First-principles data

compound	symmetry	system	method	remark	formation energy ΔE<sub>f</sub> with the Fermi level at the center of the bandgap [eV]
Sr<sub>2</sub>ScGaS<sub>5</sub>	Cmc2<sub>1</sub>	H in an interstitial position, under the most favorable growth conditions for the defect	r2SCAN with HSE06 band edges	-	1.20
Sr<sub>2</sub>PO<sub>3</sub>N	Pnma	C-on-N substitution, under the most favorable growth conditions for the defect	r2SCAN with HSE06 band edges	-	2.54
ordered Mg<sub>0.5</sub>Hg<sub>0.5</sub>Te	I-42d	Li-on-Hg substitution, under the most favorable growth conditions for the defect	r2SCAN+rVV10 with HSE06 band edges	further charges may be stable	0.25
Sr<sub>2</sub>GaAlSe<sub>5</sub>	Cmc2<sub>1</sub>	Ga vacancy, under the most favorable growth conditions for the defect	r2SCAN+rVV10 with HSE06 band edges	further charges may be stable	1.17
cubic In<sub>2</sub>O<sub>3</sub>	-	Na-on-In substitution, 24d site (0.28, 0, 0.25), growth conditions most favorable to the defect	r2SCAN with HSE06 band edges	further charges may be stable	3.53
Mg<sub>5</sub>CdO<sub>6</sub>	C2/m	In-on-Cd substitution, under the most favorable growth conditions for the defect	r2SCAN with HSE06 band edges	further charges may be stable	-0.22
Pr5Si2O8(SeO3)3F	P-1	F vacancy, in the growth that favours it most	r2SCAN with HSE06 band edges	further charges may be stable	0.80
ordered ZnTe<sub>0.5</sub>S<sub>0.5</sub>	Cm	Pm-on-Zn substitution, Wyckoff site 2a, (x, y, z) = (0.74, 0, 0.2), atomic chemical potentials minimizing the defect formation energy	r2SCAN with HSE06 band edges	-	1.15
YSc<sub>3</sub>Se<sub>6</sub>	P2<sub>1</sub>/m	Se vacancy, Wyckoff site 2e at 0.45, 0.25, 0.11, growth conditions giving the lowest defect formation energy	r2SCAN with HSE06 band edges	further charges may be stable	0.31
Cu<sub>2</sub>MgSiS<sub>4</sub>	I-42m	Cu vacancy, under the most favorable growth conditions for the defect	r2SCAN with HSE06 band edges	-	0.12
palmierite-type Ba<sub>3</sub>(PO<sub>4</sub>)<sub>2</sub>	-	Ba vacancy, 6c position, (x, y, z) = (0, 0, 0.21), growth chemical potentials minimizing the defect's E<sub>form</sub>	r2SCAN with HSE06 band edges	-	-2.00
half-Heusler ScNiBi	F-43m	Ni vacancy, in the growth that favours it most	r2SCAN with HSE06 band edges	-	0.37
WMoSeS<sub>3</sub>	P3m1	Se vacancy, Wyckoff site 1a, (x, y, z) = (0, 0, 0.81), atomic chemical potentials minimizing the defect formation energy	r2SCAN+rVV10 with HSE06 band edges	-	1.48
CaCu2S2	P-3m1	Tb on Ca's site, in the growth that favours it most	r2SCAN with HSE06 band edges	further charges may be stable	0.83
Ga<sub>2</sub>Te<sub>5</sub>	Cmc2<sub>1</sub>	Te vacancy, Wyckoff site 4a, (x, y, z) = (0, 0.14, 0.57), atomic chemical potentials minimizing the defect formation energy	r2SCAN+rVV10 with HSE06 band edges	further charges may be stable	1.14
spinel Sn<sub>3</sub>N<sub>4</sub>	Fd-3m	Sn self-interstitial, in equilibrium with the host's decomposition products	r2SCAN with HSE06 band edges	further charges may be stable	2.83
WMoTe<sub>2</sub>Se<sub>2</sub>	P-6m2	Re-on-Mo substitution, under the most favorable growth conditions for the defect	r2SCAN+rVV10 with HSE06 band edges	further charges may be stable	0.50
BaSi7P10	P1	interstitial Si, in the growth that favours it most	r2SCAN with HSE06 band edges	further charges may be stable	1.02
AgCd<sub>2</sub>GaS<sub>4</sub>	I-42m	Yb-on-Cd substitution, under the most favorable growth conditions for the defect	r2SCAN with HSE06 band edges	-	0.87
Bi<sub>2</sub>MgO<sub>6</sub>	P4<sub>2</sub>/mnm	O vacancy, Wyckoff 4f, x = 0.3, y = 0.3, z = 0, chemical potentials from the competing phases the host would decompose into	r2SCAN with HSE06 band edges	further charges may be stable	0.01
LaBi<sub>3</sub>Te<sub>6</sub>	P2<sub>1</sub>/m	La vacancy, under the most favorable growth conditions for the defect	r2SCAN+rVV10 with HSE06 band edges	further charges may be stable	0.84
Bi<sub>4</sub>V<sub>2</sub>O<sub>11</sub>	P-1	O self-interstitial, under the most favorable growth conditions for the defect	r2SCAN with HSE06 band edges	further charges may be stable	0.88
BaSbO2Cl	Cmcm	Ba vacancy, in the growth that favours it most	r2SCAN with HSE06 band edges	further charges may be stable	0.85
GaAlO<sub>3</sub>	Pna2<sub>1</sub>	Si-on-Ga substitution, Wyckoff site 4a, (x, y, z) = (0.18, 0.15, 0), atomic chemical potentials minimizing the defect formation energy	r2SCAN with HSE06 band edges	further charges may be stable	-0.36